Calculated properties

According to r2SCAN+rVV10, the (010) surface plane of ZrRhCu₂ intermetallic (No. 59) has a γ_surf of 2.08 J/m². According to DFT-r2SCAN, a NaCl-type yttrium arsenide(111) slab (terminated by a half layer of Y, with As beneath) has a γ_surf of 1.84 J/m². At the DFT-r2SCAN level, a B2 ruthenium aluminide(110) slab shows a γ_surf of 2.44 J/m². At the r2SCAN+rVV10 level, the (310) surface of AgIn5S8 (F-43m) (remark: perhaps lowered by a distortion) shows a γ_surf of 0.65 J/m². According to optB88-vdW, the (101̄0) surface plane of Ca₆PdBi₂ intermetallic (No. 189) (film thickness 21.7 Å) (remark: doubtful: it includes the strain energy of another functional's geometry) has a γ_surf of 0.62 J/m². According to DFT-r2SCAN, the (130) surface of Ni2As (Cmc21) (no spin) has a γ_surf of 1.28 J/m². According to DFT-r2SCAN, the (112̄0) surface plane of Mg₂Pd₃Sn intermetallic (No. 164) (Mg₂Pd₃Sn-terminated, with Mg₂Pd₃Sn beneath) has a γ_surf of 1.06 J/m². According to DFT-r2SCAN, a HfZrTiSi₄SbSe(010) slab (No. 63) has a γ_surf of 0.16 J/m². At the DFT-r2SCAN level, the (111) surface plane of Mn₂TiGe (manganese titanium germanide) (No. 225) shows a γ_surf of 1.82 J/m². According to DFT-r2SCAN, the (001) surface plane of Sr₂Al₆O₁₁ (strontium aluminum oxide) (No. 58) has a γ_surf of 1.74 J/m². According to DFT-r2SCAN, the (110) surface of HgGaAlSiAs4 (I-4) (remark: may be polar) has a γ_surf of 0.67 J/m². At the DFT-r2SCAN level, the (101̄0) surface plane of CuCr₄VS₈ (copper chromium vanadium sulfide) (No. 156) (remark: may be polar) shows a γ_surf of 0.84 J/m². According to DFT-r2SCAN, the (212) surface plane of CuAlAs₂ (copper aluminum arsenide) (No. 113) (remark: may be polar) has a γ_surf of 0.65 J/m². At the DFT-r2SCAN level, the (10-10) surface of anti-CdI2-type Ti2O (P-3m1) (ending in half a plane of O over Ti) shows a γ_surf of 2.31 J/m². According to DFT-HSE06, the (110) surface plane of MgMnAu₂ intermetallic (No. 225) (film thickness 4.5 Å) (remark: doubtful: it includes the strain energy of another functional's geometry) has a γ_surf of 0.94 J/m². According to DFT-PBEsol, the (011̄3) surface plane of NbV₃Cr₄Al₄ intermetallic (No. 164) has a γ_surf of 2.50 J/m².